Computed values

We ran PET-OMat-S (machine-learned potential) on Ca2CsP2Rb (P4mm) and found that its bulk modulus B is 22 GPa.

We ran r²SCAN+rVV10 on C6H4BO2Br (C2/c) and found that its bulk modulus B is 11 GPa.

We ran r2SCAN on Ga7InSr2 (P-4m2) and found that its bulk modulus B is 56 GPa.

We ran r2SCAN on AsTa2 (P4/nmm) and found that its bulk modulus B is 118 GPa.

When NbSb2Si2Zr (P4mm) (constrained to the ZrNbSi2As2 lattice) is calculated with PBEsol, the bulk modulus B is 217 GPa.

We ran PET-OMAD-S (machine-learned potential) on Ga2AlBAs4 (R3m) and found that its bulk modulus B is 76 GPa.

When Sc5Zn4Zr (P4/mmm) is calculated with r2SCAN, the bulk modulus B is 80 GPa.

When BaMgAu2Cd (C2) is calculated with SevenNet-l3i5 (machine-learned potential), the bulk modulus B is 44 GPa.

When AsBi2Ga4Sb (I-4) is calculated with HSE06, the bulk modulus B is 51 GPa.

When Ba6I3PS2 (C2/m) is calculated with r²SCAN+rVV10, the bulk modulus B is 34 GPa.

When Ba2Fe7GaMn2O16 (Pc) is calculated with r²SCAN+U, the bulk modulus B is 115 GPa.

We ran r²SCAN+rVV10 on Sc4GeAs2Te4 (P2/m) and found that its bulk modulus B is 55 GPa.